ordered Cd0.5Zn0.5Se in I-42d, No. 122 by r2SCAN+rVV10 → unit cell volume (16 atoms) 403.2 Å³, volume per atom 25.20 Å³
MgScPdNi in F-43m, No. 216 by PBEsol → unit cell volume (16 atoms) 249.1 Å³